Simulation summary

## barium strontium gallium oxide BaSrGa4O8 in Imm2
r2SCAN shifted to the HSE06 gap results
direct absorption edge (α = 1 μm⁻¹): 4.98 eV
computed onset–gap separation (E_onset − E_gap): 0.04 eV
direct absorption edge (α = 10 μm⁻¹): 5.51 eV
direct-transition absorption coefficient α(589 nm): 0.00 per μm
theoretical maximum power conversion efficiency of a 0.5 μm thick solar cell from direct absorption: 0.0 %

## Cs2BaI2Cl2 in I4/mmm
r2SCAN shifted to the HSE06 gap+SOC results
direct absorption edge (α = 1 μm⁻¹): 4.76 eV
computed onset–gap separation (E_onset − E_gap): 0.07 eV
direct absorption edge (α = 10 μm⁻¹): 5.34 eV
direct-transition absorption coefficient α(589 nm): 0.00 per μm
theoretical maximum power conversion efficiency of a 0.5 μm thick solar cell from direct absorption: 0.0 %

## CaC8O4F4·4H2O in P21/m
r2SCAN+rVV10 shifted to the HSE06 gap results
direct absorption edge (α = 1 μm⁻¹): 4.63 eV
computed onset–gap separation (E_onset − E_gap): 0.06 eV
direct absorption edge (α = 10 μm⁻¹): 4.65 eV
direct-transition absorption coefficient α(589 nm): 0.00 per μm
theoretical maximum power conversion efficiency of a 0.5 μm thick solar cell from direct absorption: 0.0 %

## barium beryllium bromide BaBeBr4 in Pnna
r2SCAN+rVV10 shifted to the HSE06 gap results
direct absorption edge (α = 1 μm⁻¹): 6.15 eV
computed onset–gap separation (E_onset − E_gap): 0.37 eV
direct absorption edge (α = 10 μm⁻¹): 6.56 eV
direct-transition absorption coefficient α(589 nm): 0.00 per μm
theoretical maximum power conversion efficiency of a 0.5 μm thick solar cell from direct absorption: 0.0 %

## Ca10(PO4)6Te in P-3
r2SCAN shifted to the HSE06 gap results
direct absorption edge (α = 1 μm⁻¹): 5.26 eV
computed onset–gap separation (E_onset − E_gap): 0.62 eV
direct absorption edge (α = 10 μm⁻¹): 5.34 eV
direct-transition absorption coefficient α(589 nm): 0.00 per μm
theoretical maximum power conversion efficiency of a 0.5 μm thick solar cell from direct absorption: 0.0 %

## Na5Y4Si4O16F in I-4
r2SCAN shifted to the HSE06 gap results
direct absorption edge (α = 1 μm⁻¹): 7.04 eV
computed onset–gap separation (E_onset − E_gap): 0.35 eV
direct absorption edge (α = 10 μm⁻¹): 7.64 eV
direct-transition absorption coefficient α(589 nm): 0.00 per μm
theoretical maximum power conversion efficiency of a 0.5 μm thick solar cell from direct absorption: 0.0 %

## TaTeBr9 in P21/m
r2SCAN+rVV10 shifted to the HSE06 gap results
direct absorption edge (α = 1 μm⁻¹): 2.89 eV
computed onset–gap separation (E_onset − E_gap): 0.13 eV
direct absorption edge (α = 10 μm⁻¹): 3.02 eV
direct-transition absorption coefficient α(589 nm): 0.00 per μm
theoretical maximum power conversion efficiency of a 0.5 μm thick solar cell from direct absorption: 5.9 %

## potassium sodium lithium oxide K2NaLiO2 in Ibam
r2SCAN shifted to the HSE06 gap results
direct absorption edge (α = 1 μm⁻¹): 4.37 eV
computed onset–gap separation (E_onset − E_gap): 0.10 eV
direct absorption edge (α = 10 μm⁻¹): 5.02 eV
direct-transition absorption coefficient α(589 nm): 0.00 per μm
theoretical maximum power conversion efficiency of a 0.5 μm thick solar cell from direct absorption: 0.0 %

## Cs2RbHoF6 in P21/c
r2SCAN shifted to the HSE06 gap results
remark: 4f levels left out
direct absorption edge (α = 1 μm⁻¹): 8.62 eV
computed onset–gap separation (E_onset − E_gap): 0.10 eV
direct absorption edge (α = 10 μm⁻¹): 9.61 eV
direct-transition absorption coefficient α(589 nm): 0.00 per μm
theoretical maximum power conversion efficiency of a 0.5 μm thick solar cell from direct absorption: 0.0 %

## potassium ytterbium vanadium oxide K3YbV2O8 in P-3m1
r2SCAN shifted to the HSE06 gap results
direct absorption edge (α = 1 μm⁻¹): 4.85 eV
computed onset–gap separation (E_onset − E_gap): 0.04 eV
direct absorption edge (α = 10 μm⁻¹): 5.22 eV
direct-transition absorption coefficient α(589 nm): 0.00 per μm
theoretical maximum power conversion efficiency of a 0.5 μm thick solar cell from direct absorption: 0.0 %

## Sr2YBiO6 in R-3
r2SCAN shifted to the HSE06 gap results
direct absorption edge (α = 1 μm⁻¹): 4.26 eV
computed onset–gap separation (E_onset − E_gap): 0.29 eV
direct absorption edge (α = 10 μm⁻¹): 4.55 eV
direct-transition absorption coefficient α(589 nm): 0.00 per μm
theoretical maximum power conversion efficiency of a 0.5 μm thick solar cell from direct absorption: 0.0 %

## C16H18Se2 in P-1
r2SCAN+rVV10 shifted to the HSE06 gap results
direct absorption edge (α = 1 μm⁻¹): 3.76 eV
computed onset–gap separation (E_onset − E_gap): 0.09 eV
direct absorption edge (α = 10 μm⁻¹): 4.58 eV
direct-transition absorption coefficient α(589 nm): 0.00 per μm
theoretical maximum power conversion efficiency of a 0.5 μm thick solar cell from direct absorption: 0.4 %

## LiSn(CO3)(PO4) in P21/m
r2SCAN shifted to the HSE06 gap results
direct absorption edge (α = 1 μm⁻¹): 6.32 eV
computed onset–gap separation (E_onset − E_gap): 0.92 eV
direct absorption edge (α = 10 μm⁻¹): 7.23 eV
direct-transition absorption coefficient α(589 nm): 0.00 per μm
theoretical maximum power conversion efficiency of a 0.5 μm thick solar cell from direct absorption: 0.0 %

## manganese vanadium iodide Mn2VI6 in C2/m
r2SCAN+U+rVV10 shifted to the HSE06 gap results
direct absorption edge (α = 1 μm⁻¹): 3.55 eV
computed onset–gap separation (E_onset − E_gap): 0.50 eV
direct absorption edge (α = 10 μm⁻¹): 4.40 eV
direct-transition absorption coefficient α(589 nm): 0.00 per μm
theoretical maximum power conversion efficiency of a 0.5 μm thick solar cell from direct absorption: 0.9 %

## Li2CaSnBr6 in R3
r2SCAN+rVV10 shifted to the HSE06 gap results
direct absorption edge (α = 1 μm⁻¹): 4.06 eV
computed onset–gap separation (E_onset − E_gap): 0.02 eV
direct absorption edge (α = 10 μm⁻¹): 4.31 eV
direct-transition absorption coefficient α(589 nm): 0.00 per μm
theoretical maximum power conversion efficiency of a 0.5 μm thick solar cell from direct absorption: 0.0 %

## ZnCr2(SeO3)4 in Pc
r2SCAN+U shifted to the HSE06 gap results
direct absorption edge (α = 1 μm⁻¹): 4.30 eV
computed onset–gap separation (E_onset − E_gap): 0.34 eV
direct absorption edge (α = 10 μm⁻¹): 5.42 eV
direct-transition absorption coefficient α(589 nm): 0.00 per μm
theoretical maximum power conversion efficiency of a 0.5 μm thick solar cell from direct absorption: 0.0 %

## C32H24N2O2 in P-1
r2SCAN+rVV10 shifted to the HSE06 gap results
direct absorption edge (α = 1 μm⁻¹): 3.24 eV
computed onset–gap separation (E_onset − E_gap): 0.02 eV
direct absorption edge (α = 10 μm⁻¹): 3.26 eV
direct-transition absorption coefficient α(589 nm): 0.00 per μm
theoretical maximum power conversion efficiency of a 0.5 μm thick solar cell from direct absorption: 2.6 %

## C6H11N9O10 in P21
r2SCAN+rVV10 shifted to the HSE06 gap results
direct absorption edge (α = 1 μm⁻¹): 3.60 eV
computed onset–gap separation (E_onset − E_gap): 0.05 eV
direct absorption edge (α = 10 μm⁻¹): 3.60 eV
direct-transition absorption coefficient α(589 nm): 0.00 per μm
theoretical maximum power conversion efficiency of a 0.5 μm thick solar cell from direct absorption: 0.9 %

## bismuth gallium oxide Bi3GaO6 in Cmc21
r2SCAN shifted to the HSE06 gap+SOC results
direct absorption edge (α = 1 μm⁻¹): 3.25 eV
computed onset–gap separation (E_onset − E_gap): 0.19 eV
direct absorption edge (α = 10 μm⁻¹): 3.45 eV
direct-transition absorption coefficient α(589 nm): 0.00 per μm
theoretical maximum power conversion efficiency of a 0.5 μm thick solar cell from direct absorption: 2.4 %

## LuAl3(BO3)4 in R32
r2SCAN shifted to the HSE06 gap results
direct absorption edge (α = 1 μm⁻¹): 7.80 eV
computed onset–gap separation (E_onset − E_gap): 0.09 eV
direct absorption edge (α = 10 μm⁻¹): 8.41 eV
direct-transition absorption coefficient α(589 nm): 0.00 per μm
theoretical maximum power conversion efficiency of a 0.5 μm thick solar cell from direct absorption: 0.0 %

## potassium sodium chromium hydride KNa2CrH6 in P21/c
r2SCAN shifted to the HSE06 gap results
direct absorption edge (α = 1 μm⁻¹): 4.60 eV
computed onset–gap separation (E_onset − E_gap): 0.50 eV
direct absorption edge (α = 10 μm⁻¹): 5.13 eV
direct-transition absorption coefficient α(589 nm): 0.00 per μm
theoretical maximum power conversion efficiency of a 0.5 μm thick solar cell from direct absorption: 0.0 %

## LuO(NO3) in Aem2
r2SCAN+rVV10 shifted to the HSE06 gap results
direct absorption edge (α = 1 μm⁻¹): 4.91 eV
computed onset–gap separation (E_onset − E_gap): 0.43 eV
direct absorption edge (α = 10 μm⁻¹): 5.57 eV
direct-transition absorption coefficient α(589 nm): 0.00 per μm
theoretical maximum power conversion efficiency of a 0.5 μm thick solar cell from direct absorption: 0.0 %

## strontium calcium lead bromide SrCa2PbBr8 in P2/m
r2SCAN shifted to the HSE06 gap+SOC results
direct absorption edge (α = 1 μm⁻¹): 3.90 eV
computed onset–gap separation (E_onset − E_gap): 0.07 eV
direct absorption edge (α = 10 μm⁻¹): 4.01 eV
direct-transition absorption coefficient α(589 nm): 0.00 per μm
theoretical maximum power conversion efficiency of a 0.5 μm thick solar cell from direct absorption: 0.1 %

## magnesium zirconium molybdenum oxide MgZrMoO6 in P42nm
r2SCAN shifted to the HSE06 gap results
direct absorption edge (α = 1 μm⁻¹): 3.48 eV
computed onset–gap separation (E_onset − E_gap): 0.45 eV
direct absorption edge (α = 10 μm⁻¹): 3.62 eV
direct-transition absorption coefficient α(589 nm): 0.00 per μm
theoretical maximum power conversion efficiency of a 0.5 μm thick solar cell from direct absorption: 1.5 %

## rubidium manganese indium chloride RbMnInCl4 in P21/m
r2SCAN+U+rVV10 shifted to the HSE06 gap results
direct absorption edge (α = 1 μm⁻¹): 3.46 eV
computed onset–gap separation (E_onset − E_gap): 0.00 eV
direct absorption edge (α = 10 μm⁻¹): 3.73 eV
direct-transition absorption coefficient α(589 nm): 0.00 per μm
theoretical maximum power conversion efficiency of a 0.5 μm thick solar cell from direct absorption: 1.4 %

## C7H3NF2 in P-1
r2SCAN+rVV10 shifted to the HSE06 gap results
direct absorption edge (α = 1 μm⁻¹): 4.58 eV
computed onset–gap separation (E_onset − E_gap): 0.10 eV
direct absorption edge (α = 10 μm⁻¹): 4.61 eV
direct-transition absorption coefficient α(589 nm): 0.00 per μm
theoretical maximum power conversion efficiency of a 0.5 μm thick solar cell from direct absorption: 0.0 %

## Li3MnO2F2 in Cmmm
r2SCAN+U shifted to the HSE06 gap results
direct absorption edge (α = 1 μm⁻¹): 4.81 eV
computed onset–gap separation (E_onset − E_gap): 0.05 eV
direct absorption edge (α = 10 μm⁻¹): 5.51 eV
direct-transition absorption coefficient α(589 nm): 0.00 per μm
theoretical maximum power conversion efficiency of a 0.5 μm thick solar cell from direct absorption: 0.0 %

## HfSe2Cl12 in Fdd2
r2SCAN+rVV10 shifted to the HSE06 gap results
direct absorption edge (α = 1 μm⁻¹): 4.14 eV
computed onset–gap separation (E_onset − E_gap): 0.05 eV
direct absorption edge (α = 10 μm⁻¹): 4.22 eV
direct-transition absorption coefficient α(589 nm): 0.00 per μm
theoretical maximum power conversion efficiency of a 0.5 μm thick solar cell from direct absorption: 0.0 %

## FeGa2(PO4)3 in C2
r2SCAN+U shifted to the HSE06 gap results
direct absorption edge (α = 1 μm⁻¹): 4.52 eV
computed onset–gap separation (E_onset − E_gap): 0.00 eV
direct absorption edge (α = 10 μm⁻¹): 4.76 eV
direct-transition absorption coefficient α(589 nm): 0.00 per μm
theoretical maximum power conversion efficiency of a 0.5 μm thick solar cell from direct absorption: 0.0 %

## orthorhombic yttrium indium oxide
r2SCAN shifted to the HSE06 gap results
direct absorption edge (α = 1 μm⁻¹): 4.74 eV
computed onset–gap separation (E_onset − E_gap): 0.46 eV
direct absorption edge (α = 10 μm⁻¹): 5.41 eV
direct-transition absorption coefficient α(589 nm): 0.00 per μm
theoretical maximum power conversion efficiency of a 0.5 μm thick solar cell from direct absorption: 0.0 %

## SrMnSi2O6 in C2/c
r2SCAN+U shifted to the HSE06 gap results
direct absorption edge (α = 1 μm⁻¹): 5.85 eV
computed onset–gap separation (E_onset − E_gap): 1.08 eV
direct absorption edge (α = 10 μm⁻¹): 7.48 eV
direct-transition absorption coefficient α(589 nm): 0.00 per μm
theoretical maximum power conversion efficiency of a 0.5 μm thick solar cell from direct absorption: 0.0 %

## C9H12N6OS in P-1
r2SCAN+rVV10 shifted to the HSE06 gap results
direct absorption edge (α = 1 μm⁻¹): 4.29 eV
computed onset–gap separation (E_onset − E_gap): 0.03 eV
direct absorption edge (α = 10 μm⁻¹): 4.33 eV
direct-transition absorption coefficient α(589 nm): 0.00 per μm
theoretical maximum power conversion efficiency of a 0.5 μm thick solar cell from direct absorption: 0.0 %